vdW-DF3-opt2 run on tetragonal Al4As3Sb (space group P-4m2) finished: volume of the conventional unit cell (8 atoms) = 197.7 Å³
r2SCAN run on ZrTi2TaB6 (space group Amm2) finished: volume of the conventional unit cell (20 atoms) = 200.4 Å³
r2SCAN+U run on rhombohedral MoZnPb2O6 (space group R3) finished: volume of the conventional unit cell (hexagonal axes) = 392.7 Å³, number of atoms in the cell = 30
r2SCAN run on EuZn2Al2 (space group I4/mmm) finished: volume of the conventional unit cell (10 atoms) = 194.1 Å³, volume per atom = 19.41 Å³
LDA run on monoclinic Pb2VBr6 (space group C2/m) finished: volume of the conventional unit cell (18 atoms) = 490.5 Å³
PBEsol run on tetragonal LiRbS (space group P4/nmm) finished: volume of the conventional unit cell (6 atoms) = 137.7 Å³, volume per atom = 22.95 Å³
MACE-MPA-0 (machine-learned potential) run on tetragonal Ru2TaTi (space group P4/mmm) finished: volume of the conventional unit cell = 60.61 Å³, number of formula units Z = 1
PET-OMAD-S (machine-learned potential) run on β-CuPd finished: volume of the conventional unit cell (2 atoms) = 25.97 Å³
PBEsol run on orthorhombic Ga3InP3As (space group Amm2) finished: volume of the conventional unit cell = 357.4 Å³, number of formula units Z = 2, volume per atom = 22.34 Å³
r2SCAN+rVV10 run on rhombohedral Ta2CBr2 (space group R-3m) finished: volume of the conventional unit cell (hexagonal axes, Z = 3) = 278.7 Å³
vdW-DF3-opt2 run on monoclinic AuCsSe3 (space group C2/c) finished: volume of the conventional unit cell = 611.4 Å³, number of atoms in the cell = 20
r2SCAN run on MgBe4SiP2 (space group R-3m) finished: volume of the conventional unit cell (hexagonal axes) = 325.2 Å³, number of atoms in the cell = 24, volume per atom = 13.55 Å³
r2SCAN run on tetragonal MoLu2O6 (space group I-42m) finished: volume of the conventional unit cell = 242.5 Å³, number of formula units Z = 2
PBE run on rhombohedral Fe2O3 (space group R-3c) finished: volume of the conventional unit cell (hexagonal axes) = 266.8 Å³, number of formula units Z = 6
r2SCAN run on orthorhombic AgPr4LiO8 (space group Cmmm) finished: volume of the conventional unit cell = 400.4 Å³, number of formula units Z = 2
r2SCAN run on orthorhombic Ti2RhGaLi2O8 (space group Cmc21) finished: volume of the conventional unit cell = 562.2 Å³, number of atoms in the cell = 56